Computed values

MACE-MPA-0 (machine-learned potential) predicts that monoclinic HfO₇Si₂Sn in C2 has an elastic Debye temperature of 475.7 K.

HSE06 gives Ta5Sn in Cmmm an elastic Debye temperature of 290.8 K.

PBEsol predicts that RuPd4PtSi3 in Amm2 has an elastic Debye temperature of 339.3 K.

SG4 gives monoclinic GeH₃K in P2₁/m an elastic Debye temperature of 241.2 K.

MACE-MPA-0 (machine-learned potential) gives monoclinic KO₂RbSSn₂ in C2/m an elastic Debye temperature of 189.6 K.

PBEsol gives orthorhombic Al₂IrRh in Cmme an elastic Debye temperature of 370.3 K.

HSE06 gives hexagonal RuSrZn in P6̄m2 an elastic Debye temperature of 243.9 K.

PBEsol predicts that cubic HfZn₄Zr₃ in Im3̄m has an elastic Debye temperature of 316.0 K.

PET-MAD-S 1.6 (machine-learned potential) predicts that monoclinic Hg₄STe₆Zn₃ in Cm has an elastic Debye temperature of 171.5 K.

PBEsol gives tetragonal BeBr₄Cu₂ in I4̄2m an elastic Debye temperature of 198.0 K.

PET-OMat-S (machine-learned potential) predicts that tetragonal Cu₂MnNiTe₄ in P4̄2m has an elastic Debye temperature of 159.4 K.

PBEsol gives monoclinic MoV₁₀ in C2/m an elastic Debye temperature of 348.6 K.